Simulation summary

Crystal  Space group  Theory  Result
CGeSn2  P3m1  PBE  cell volume (4 atoms) 90.78 Å³; volume per atom 22.70 Å³
O4ThTi  I41/a  r²SCAN  cell volume (24 atoms) 314.2 Å³
LiAuCu  Imma  PET-MAD-S 1.6 (machine-learned potential)  cell volume 190.7 Å³; number of formula units Z 4; volume per atom 15.89 Å³
Ca2InLaSe4  P2/m  r²SCAN+rVV10  cell volume 225.0 Å³; number of formula units Z 1
Rb3FeO3  P63/m  r²SCAN  cell volume (Z = 2) 326.8 Å³
Br6CdGeLi2  R3  optB88-vdW  cell volume (hexagonal axes, 30 atoms) 796.7 Å³
CdHK2Sb  P21/m  r²SCAN+rVV10  cell volume (Z = 2) 281.3 Å³
NdO4V  I41/amd  RPBE  cell volume (Z = 4) 367.0 Å³
Cu2EuSi2  I4/mmm  PET-OMat-S (machine-learned potential)  cell volume 166.7 Å³; number of formula units Z 2
CdNaSb  Pnma  r²SCAN+D3(BJ)  cell volume (12 atoms) 314.2 Å³
Al38CdHfSb40  P-42m  r²SCAN+rVV10  cell volume (80 atoms) 2356 Å³
BHf2Ru6  Fm-3m  PBEsol  cell volume 504.3 Å³; number of formula units Z 4; volume per atom 14.01 Å³
Cd2Hg3MgS8Zn2  C2  r²SCAN  cell volume 757.8 Å³; number of formula units Z 2
B4 OZn  -  r²SCAN+SOC  cell volume 47.23 Å³; number of atoms in the cell 4
Ga2InSb3  Cmc21  SevenNet-l3i5 (machine-learned potential)  cell volume 764.9 Å³; number of formula units Z 4
alpha-F2Kr  -  SevenNet-l3i5+D3(BJ) (machine-learned potential)  cell volume 120.0 Å³; number of formula units Z 2